DFT results

When YAuTi2O6 [Pmn21] is calculated with r2SCAN meta-GGA, the volume of the conventional unit cell is 238.6 Å³ and the number of atoms in the cell is 20.
We ran HSE06 hybrid DFT on BaS<sub>2</sub>Sr<sub>2</sub>Te [Cc] and found that its volume of the conventional unit cell is 785.7 Å³ and its number of formula units Z is 4.
We ran r2SCAN meta-GGA on K3BiO4 [P-1] and found that its volume of the conventional unit cell is 303.0 Å³ and its number of atoms in the cell is 16.
We ran N12 on HfCuNi3Zn [R3m] and found that its volume of the conventional unit cell (hexagonal axes, Z = 3) is 227.2 Å³.
When ZrGa2-type Al<sub>2</sub>Ti is calculated with EAM (force field), the volume of the conventional unit cell (Z = 4) is 205.5 Å³.
When NaSr2Pb2B3N6 [Fmmm] is calculated with HSE06 hybrid DFT, the volume of the conventional unit cell is 862.7 Å³ and the number of formula units Z is 4.
When AlNiRh [P3m1] is calculated with MACE-MPA-0 (machine-learned potential), the volume of the conventional unit cell is 39.11 Å³ and the number of formula units Z is 1.
When D019 Fe<sub>3</sub>Sn [P6<sub>3</sub>/mmc] is calculated with MACE-MPA-0 (machine-learned potential), the volume of the conventional unit cell is 113.4 Å³ and the number of atoms in the cell is 8.
When HfLa<sub>6</sub>Sc<sub>2</sub> [C2/m] is calculated with GGA-PBEsol, the volume of the conventional unit cell (18 atoms) is 534.0 Å³.
When CuPdP [F-43m] is calculated with MACE-MPA-0 (machine-learned potential), the volume of the conventional unit cell is 179.0 Å³ and the number of formula units Z is 4.
When Mg3B2N4 [P42/nnm] is calculated with r2SCAN meta-GGA, the volume of the conventional unit cell (18 atoms) is 265.9 Å³.
We ran GGA-PBEsol on Fe<sub>2</sub>ScTa [Fm-3m] and found that its volume of the conventional unit cell (Z = 4) is 222.0 Å³.
We ran r²SCAN+D4 on face-centered cubic aluminium and found that its volume of the conventional unit cell (4 atoms) is 62.73 Å³ and its volume per atom is 15.68 Å³.
When GeMnSr [P4/nmm] is calculated with GGA-PBE, the volume of the conventional unit cell (6 atoms) is 142.9 Å³.
We ran r2SCAN meta-GGA on CoMn<sub>4</sub>Ta<sub>5</sub> [P4/mmm] and found that its volume of the conventional unit cell is 141.9 Å³, its number of atoms in the cell is 10 and its volume per atom is 14.19 Å³.
We ran DFT-LDA on CGe<sub>2</sub>Si<sub>5</sub> [Amm2] and found that its volume of the conventional unit cell (16 atoms) is 280.0 Å³.